First-principles data

## antifluorite Na2S [Fm-3m]
HSE06 results
volume of the conventional unit cell: 277.2 Å³
number of atoms in the cell: 12
volume per atom: 23.10 Å³

## orthorhombic ReAlSi [Fdd2]
PBE results
volume of the conventional unit cell: 328.8 Å³
number of atoms in the cell: 24

## tetragonal NaReS4 [I41/amd]
SCAN results
volume of the conventional unit cell (24 atoms): 663.4 Å³

## tetragonal KTlCl4 [I41/a]
r²SCAN results
volume of the conventional unit cell (24 atoms): 734.0 Å³

## orthorhombic ordered AlAs0.25Sb0.75 [Pmm2]
r²SCAN results
volume of the conventional unit cell (8 atoms): 221.6 Å³

## orthorhombic ThFe2SnC [Cmcm]
r²SCAN results
volume of the conventional unit cell: 344.0 Å³
number of atoms in the cell: 20

## cubic LiAg2InF6 [Fm-3m]
r²SCAN results
volume of the conventional unit cell: 512.0 Å³
number of atoms in the cell: 40

## Y3RuSb6 [P21]
r2SCAN+rVV10 results
volume of the conventional unit cell: 2139 Å³
number of atoms in the cell: 80